Calculated properties

Formula  Space group  Case  Functional  Result
YPt₃P  P4mm, no. 99  biaxially strained by -2% in the (001) plane  r2SCAN  lowest optical phonon at the zone centre (negative if imaginary) 77.96 cm⁻¹
In₂TiTa₂Se₆  C2/m, no. 12  -  r2SCAN+rVV10  interband ε2 (3 eV) 7.3; interband ε2 (5 eV) 9.6
C₃H₁₂Li₂N₆O₇S (11-1) surface  C2/c, no. 15  H₃O termination above Li, from the bulk band edges  r2SCAN+rVV10  surface ionization energy 6.53 eV
NiPtTe₁₀  C2/m, no. 12  biaxially strained by +1% in the (001) plane  PBEsol  volume 27.9 Å³ per atom